Calculations on AgGa5S8 [P-42m] with HSE06 yield a volume of the conventional unit cell of 310.2 Å³ and a number of atoms in the cell of 14.

With PET-MAD-S 1.6 (machine-learned potential), we obtain for TaMo2WAs6 [Cm] a volume of the conventional unit cell of 362.6 Å³ and a number of formula units Z of 2.

With PBE+D3(BJ), we obtain for In3Se2S [Cm] a volume of the conventional unit cell (24 atoms) of 673.7 Å³.

With r2SCAN, we obtain for NaSmTe2 [R-3m] a volume of the conventional unit cell (hexagonal axes, 12 atoms) of 394.1 Å³.